Simulation summary

With DFT-r2SCAN, we obtain for VAlCa₂O₆ (P2₁/c) a density of 4.12 g/cm³, an energy above competing phases of 45 meV/atom and a cohesive energy of 6.06 eV/atom.

Calculations on C₁₂H₉ClMnN₈ (P-1) with r²SCAN+rVV10 yield a nearest neighbours (C–H) of 1.08 Å, a nearest neighbours (N–N) of 1.16 Å, a nearest neighbours (C–N) of 1.29 Å, a nearest neighbours (C–C) of 1.38 Å, a nearest neighbours (C–Cl) of 1.73 Å and a nearest neighbours (Mn–N) of 2.16 Å.

Calculations on CuPd₈As₂ (Cm) with DFT-r2SCAN yield a field gradient Vzz (Cu) of 1.41 ×10²¹ V/m², a field gradient's asymmetry (Cu) of 0.25, a quadrupole coupling size (Cu) of 7.48 MHz, a highest NQR line (Cu) of 3.78 MHz, a field gradient Vzz (As) of -4.03 ×10²¹ V/m² and a field gradient's asymmetry (As) of 0.90.

Calculations on IrCa₂Sr (Cmcm) with DFT-r2SCAN yield a states at Fermi level with spin-orbit coupling of 0.57 per eV per atom.

Calculations on MnCo6Al5 (Cmmm) with DFT-r2SCAN yield a plasma frequency of 2.92 eV, a rms Fermi velocity of 3.14 ×10⁵ m/s, a resistivity times mean free path of 19.0 ×10⁻¹⁶ Ω m², a lowest plasma frequency of 1.72 eV, a highest plasma frequency of 3.88 eV and a resistivity times mean free path along best axis of 11.3 ×10⁻¹⁶ Ω m².

Calculations on Cr₂ZnSe₄ (Fd-3m) with OFR2 yield a formation energy of -0.72 eV per atom.

With PBEsol+SOC, we obtain for Mn2VAl3 (P4/mmm) a density of states within about 0.2 eV of the Fermi level of 0.598 states/eV per atom, a largest spin moment on one atom of 2.361 μB and a largest orbital moment on one atom, in size of 0.025 μB.

Calculations on Fe3Co4Si (I4/mmm) with r²SCAN+DMFT at 600 K with a fixed double counting, paramagnetic yield a paramagnet's gap by DMFT of 0.0 eV, an instantaneous local moment by DMFT of 2.7 μB and a lasting local moment by DMFT of 2.45 μB.